Computed values

Task: estimate the r2SCAN+rVV10 result for rhombohedral Bi1 Sb1 Te3 (R3m, #160).
Answer: E_form -0.2 eV atom⁻¹

Q: What does r2SCAN+U give for O'3-NaNiO2 (C2/m) (temperature: 300, grain: 1) (remark: without scattering by spins)?
A: The largest principal value of the r2SCAN+U BTE lattice thermal conductivity tensor at 300 K is 30.23 W m⁻¹ K⁻¹, the κl,avg (300 K, isotopically pure, BTE, r²SCAN+U) is 17.59 W m⁻¹ K⁻¹, the κph,a (300 K, r2SCAN+U BTE) is 13.20 W m⁻¹ K⁻¹, the lattice thermal conductivity along the b axis at 300 K (BTE, r2SCAN+U) is 30.23 W m⁻¹ K⁻¹ and the r²SCAN+U Boltzmann transport lattice thermal conductivity κ_lat along [001] at 300 K is 8.61 W m⁻¹ K⁻¹.

Q: What does DFT (r2SCAN) give for monoclinic titanium tin oxide Ti3SnO8 (P2, #3)?
A: The lattice vibrational free energy at 50 K is 73 meV atom⁻¹, the lattice vibrational free energy at 100 K is 72 meV atom⁻¹, the lattice vibrational free energy at 200 K is 66 meV atom⁻¹, the lattice vibrational free energy at 298 K is 53 meV atom⁻¹, the lattice vibrational free energy at 600 K is -22 meV atom⁻¹ and the lattice vibrational free energy at 1000 K is -176 meV atom⁻¹.

Task: estimate the PBEsol+D3(BJ) result for orthorhombic C1 Cl1 N1 (Pmmn, #59) (under 4.5 GPa).
Answer: softest optical mode frequency at q = 0 (negative if unstable) 106.7 cm⁻¹

Q: What does r2SCAN with HSE06 band edges give for tetragonal As1 Cu1 Ga2 S2 (I-4m2, #119)?
A: The Fermi-level limit for hole doping measured upward from the top of the valence band is 0.03 eV and the n-type Fermi-level limit below the conduction band edge is -0.16 eV.

Q: What does DFT (r2SCAN) give for tetragonal strontium copper silicide SrCu6Si2 (P4/mmm, #123)?
A: The partial DOS of Sr 4d states at EF per eV and Sr atom is 0.31, the partial DOS of Cu 3d states at EF per eV and Cu atom is 0.10 and the partial DOS of Si 3p states at EF per eV and Si atom is 0.37.

Task: estimate the DFT (r2SCAN) result for tetragonal P1 Rh2 Si1 Yb1 (I4mm, #107).
Answer: volume-normalized absorption cross section of a small nanosphere in water (400–700 nm) 19 μm²/μm³ and volume-normalized absorption cross section of a small nanosphere in water (700–1350 nm) 5.8 μm²/μm³

Task: estimate the hybrid DFT (HSE06) result for C on O's site next to Mg on In's site in bixbyite In2O3 (Ia-3) (remark: C_O–Mg_In(+3) has rearranged away from the named sites).
Answer: complex binding energy (energy released on pairing) for Fermi level at the conduction band minimum 1.53 eV and complex binding energy (energy released on pairing) for neutral defects 3.38 eV